Simulation summary

According to PET-OMat-S (machine-learned potential), Ba2Zr2Ge3O12 in R-3 has a unit cell volume (hexagonal axes) of 727.7 Å³ and a number of atoms in the cell of 57.
At the r²SCANh level, B2 ScPd shows a unit cell volume (Z = 1) of 35.64 Å³.
According to DFT-r2SCAN, SrO2 in I41/acd, No. 142 has a unit cell volume of 684.0 Å³, a number of formula units Z of 16 and a volume per atom of 14.25 Å³.
At the vdW-DF-cx level, WMoO6 in P4mm, No. 99 shows a unit-cell volume of 112.7 Å³ and a number of atoms in the cell of 8.
At the MACE-MPA-0 (machine-learned potential) level, Ti3AlC2 MAX phase shows a unit-cell volume of 152.4 Å³ and a number of atoms in the cell of 12.
According to DFT-r2SCAN, RbMgAuTe2 in Cmme, No. 67 has a unit cell volume (20 atoms) of 692.1 Å³.
According to r²SCAN+U, MnCl2 in P-3m1, No. 164 has a cell volume V of 271.4 Å³ and a number of formula units Z of 4.
According to DFT-PBE, TaPtGe in P4/nmm, No. 129 has a unit cell volume (Z = 2) of 104.4 Å³.
At the DFT-r2SCAN level, Cu3TaTe4 in P-43m, No. 215 shows a unit cell volume of 211.8 Å³ and a number of formula units Z of 1.
At the rev-vdW-DF2 level, AsP3 in R-3m shows a unit cell volume (hexagonal axes) of 435.9 Å³, a number of atoms in the cell of 24 and a volume per atom of 18.16 Å³.
According to DFT-r2SCAN, HfTi2Ga in P4/mmm, No. 123 has a unit-cell volume (4 atoms) of 69.39 Å³.
According to r²SCAN+U, Nb2MoO6 in P2/c, No. 13 has a volume of the unit cell of 214.7 Å³ and a number of formula units Z of 2.
At the DFT-r2SCAN level, GdNi2SiH in Cmcm, No. 63 shows a unit cell volume (20 atoms) of 253.4 Å³.
According to MACE-MPA-0 (machine-learned potential), TiRuAuPt in Pmmm has a unit cell volume (Z = 1) of 61.64 Å³.
At the DFT (LDA) level, LaAlPAs in P-4m2, No. 115 shows a unit cell volume of 222.3 Å³, a number of atoms in the cell of 8 and a volume per atom of 27.79 Å³.
According to AM05, MgZn2Se3 in Imm2, No. 44 has a unit cell volume (Z = 2) of 286.2 Å³.